DFT results

Formula & Symmetry & Case & Method & Remark & Result \\
\hline
Ba$_2$GeSe & #63 & - & r2SCAN meta-GGA & - & volume 35.6 Å³/atom \\
ordered Hf$_{0.75}$Zr$_{0.25}$O$_2$ & #1 & vacant Zr site, under the most favorable growth conditions for the defect & r2SCAN with HSE06 band edges & - & defect formation enthalpy with the Fermi energy at midgap 1.88 eV \\
AlAgSiTe$_4$ & #82 & temperature: 600 K & r2SCAN+rVV10 & - & κ$_{ph}$ ∥ a 1.2 W/mK; lattice thermal conductivity κ$_l$ in the b direction 1.2 W/mK; lattice part of the thermal conductivity along c 1.2 W/mK \\
GaPt$_{12}$Mn$_3$ & #123 & - & r2SCAN meta-GGA & - & magnetic moment per atom 0.87 Bohr magnetons per atom \\
Sn$_3$Ge$_8$Si & #156 & As atom occupying a Si lattice site, 1 out of 4 & r2SCAN+D3(BJ)-ATM & doubtful: the moment doesn't fit the electron count, so bands are partly filled on this k-mesh & net spin magnetic moment per cell 0.774 Bohr magnetons; highest spin moment of any atom 0.070 Bohr magnetons \\
germanium monophosphide & #166 & - & DFT-LDA & - & electronic density of states near the Fermi level (within about 0.2 eV) 0.084 states/eV per atom \\
FeBa$_2$SbO$_6$ & #225 & - & r2SCAN+U and HSE06 & - & frequency of the strongest IR mode 230 cm⁻¹; IR intensity of the most intense mode 5257 km/mol; summed IR intensity ΣI_IR 10211 km/mol; highest polar LO phonon frequency 679 cm⁻¹ \\
Cs2MgHgBr6 & Fm-3m & - & r2SCAN+rVV10 & - & volume 32.4 Å³/atom \\
FeAcPH & #129 & - & r2SCAN meta-GGA & - & L* 68; colour parameter a* 0.00; b* 5; C*$_{ab}$ 5 \\
Sc4AgIn & C2/m & - & r2SCAN meta-GGA & - & mean Bader atomic volume of scandium 16.6 Å3; mean Bader atomic volume of silver 31.2 Å3; mean Bader atomic volume of indium 35.3 Å3 \\
Ag2BeSnSe4 & I-4 & - & r2SCAN+rVV10 & - & rms vibrational amplitude of selenium in the c direction at 298 K 0.139 Å; rms thermal displacement of Se atoms normal to the c axis at 298 K 0.122 Å \\
manganese metastannate & #167 & - & HSE06 hybrid DFT & - & max abs(m) in Mn atomic spheres 4.11 Bohr magnetons \\